crystal, symmetry, system, functional, remark, min. stable charge state [e]
o-hafnium oxide, "Pca2_1, #29", magnesium-for-hafnium substitution, hybrid DFT (HSE06), shallow levels aren't counted, -2